[r²SCAN+U shifted to the HSE06 gap] Y₃Fe₄GaO₁₂ in I4̄2d: zero-frequency electronic refractive index = 2.05, high-frequency relative permittivity = 4.20, n(589 nm) = 2.11, birefringence Δn at long wavelengths = 0.004, Δn at 589 nm = 0.004, constringence = 23
[DFT (r2SCAN)] Cu₃Ag in R3̄m: ratio of absorption cross-section to particle volume for a small sphere suspended in water at wavelengths of 400 to 700 nm = 31 μm²/μm³, ratio of absorption cross-section to particle volume for a small sphere suspended in water at wavelengths of 700 to 1350 nm = 1.0 μm²/μm³